Cd2Zn3S2Se3 [Imm2], uniaxial strain ε = -1.5% along [010] by HSE06 hybrid DFT -> computed lowest direct bandgap 2.035 eV
Be4Zn2Se5Te [P3m1], (0001) in-plane biaxial strain of +1% by HSE06 hybrid DFT -> computed lowest direct bandgap 2.874 eV, strain-induced change in total energy 1.663 meV/atom, mean biaxial stress (tension positive) 1.472 GPa
C6H7NO3 [P21/m] by HISS -> computed lowest direct bandgap 5.181 eV
Ca3YNP2 [Immm] by TASK -> computed lowest direct bandgap 1.797 eV
MgZnS2 [R3m] by DFT (PBEsol) -> computed lowest direct bandgap 2.353 eV
HfZrMo4O16 [C2/m], uniaxial strain ε = +3% along [100] by HSE06 hybrid DFT -> computed lowest direct bandgap 4.429 eV
thortveitite-type Sc2Ge2O7, biaxially strained by +3% in the (100) plane, cell otherwise fixed by DD-RSH-CAM -> computed lowest direct bandgap 7.706 eV
Cd3Zn3Te5Se [Cm] by SCAN0 -> computed lowest direct bandgap 2.282 eV